Computed values

GGA-PBEsol predicts that Pd$_{2}$YSi$_{2}$ (I4/mmm, no. 139) has a cell volume V of 166.3 Å³ and a number of formula units Z of 2.
rVV10 predicts that RbBi2 (Fd-3m) has a unit cell volume (24 atoms) of 912.5 Å³ and a volume per atom of 38.02 Å³.
r²SCAN+rVV10 predicts that C$_{4}$N$_{3}$Cl$_{7}$ (R3, no. 146) has a unit cell volume (hexagonal axes) of 1091 Å³, a number of atoms in the cell of 42 and a volume per atom of 25.98 Å³.
WC gives PbSr$_{4}$S$_{5}$ (I4/mmm, no. 139) a unit-cell volume (20 atoms) of 534.8 Å³ and a volume per atom of 26.74 Å³.
r²SCAN predicts that cubic Rb3Bi (Fm-3m) has a unit cell volume of 729.9 Å³ and a number of formula units Z of 4.
revTPSS predicts that Pd$_{9}$Ca$_{2}$As$_{3}$ (C2/c, no. 15) has a cell volume V (56 atoms) of 919.0 Å³.
GGA-PBE gives Os$_{5}$VZr$_{4}$ (P4/m, no. 83) a volume of the conventional unit cell (Z = 1) of 169.1 Å³.
r²SCAN gives NbGaO$_{4}$ (C2/m, no. 12) a conventional cell volume of 298.6 Å³ and a number of formula units Z of 4.
GGA-PBE predicts that orthorhombic HfCaO$_{3}$ has a conventional cell volume (20 atoms) of 259.8 Å³.
MACE-MPA-0 (machine-learned potential) predicts that MnGa2Sn6 (P-62m) (remark: not the ground state) has a unit cell volume of 215.4 Å³ and a number of formula units Z of 1.
GGA-PBE gives LaCuNCl (R3m) a conventional cell volume (hexagonal axes) of 281.3 Å³, a number of formula units Z of 3 and a volume per atom of 23.45 Å³.
PET-OMAD-S+D3(BJ) (machine-learned potential) gives defect chalcopyrite Ga$_{2}$CdTe$_{4}$ a cell volume of 414.3 Å³ and a number of formula units Z of 2.
OFR2 predicts that TiCu$_{3}$ (Fm$\bar{3}$m, no. 225) has a volume of the unit cell (Z = 4) of 199.8 Å³.
LDA gives Mg$_{2}$HgS$_{3}$ (P3m1, no. 156) a conventional cell volume of 136.5 Å³ and a number of atoms in the cell of 6.
r²SCAN+U gives hexagonal CoBaO$_{3}$ a unit cell volume (Z = 2) of 132.4 Å³.
r²SCAN predicts that GeSc$_{2}$S$_{2}$Te$_{2}$ (Pmm2, no. 25) has a unit cell volume of 354.8 Å³ and a number of formula units Z of 2.
r²SCAN gives ZnFe$_{3}$Mn$_{2}$ (P4/mmm, no. 123) a unit-cell volume (6 atoms) of 77.10 Å³.
r²SCAN gives InGaN2 (P-3m1) a unit cell volume of 132.5 Å³ and a number of formula units Z of 3.
r²SCAN gives bcc W a unit cell volume of 31.94 Å³ and a number of atoms in the cell of 2.
GGA-PBEsol gives LiTePSe (R3m, no. 160) a unit-cell volume (hexagonal axes) of 308.1 Å³, a number of atoms in the cell of 12 and a volume per atom of 25.67 Å³.
PET-OMat-S (machine-learned potential) predicts that MoV$_{3}$O$_{6}$ (R3, no. 146) (remark: doubtful: it relaxed to a cell whose proportions differ from the given one's by over 8%) has a unit cell volume (hexagonal axes, Z = 3) of 335.7 Å³ and a volume per atom of 11.19 Å³.
r²SCAN gives SnPt$_{2}$U$_{2}$ (P4$_{2}$/mnm, no. 136) a unit cell volume (20 atoms) of 451.2 Å³.
r²SCAN gives Bi$_{2}$NiU (P4/nmm, no. 129) a cell volume V (Z = 2) of 194.6 Å³.
HSE predicts that MgAg$_{2}$I$_{4}$ (Cmmm, no. 65) has a unit cell volume of 458.0 Å³ and a number of atoms in the cell of 14.